Simulation summary

| Compound | Symmetry | Case | Functional | Result |
|---|---|---|---|---|
| Sb₂AsS₂ | C2/m | As(3d5/2) photoemission peak | HSE06 | core-level binding energy referenced to the VBM 40.53 eV |
| In₂AsP | I-42d | In(3d5/2) photoemission peak | HSE06 | core-level binding energy referenced to the VBM 441.19 eV |
| germanium(II) telluride (GeTe) | Pnma | Ge(3d5/2) photoemission peak | HSE06 | core-level binding energy referenced to the VBM 29.33 eV |
| MnSrSbF | P4/nmm | Mn(2p) photoemission peak, reference: ferromagnetic MnP, in space group 62 | r2SCAN | core-level binding energy referenced to the VBM 639.24 eV; XPS chemical shift 0.54 eV; initial-state contribution to the binding energy shift -0.49 eV; core-hole screening contribution to the binding energy shift 1.03 eV |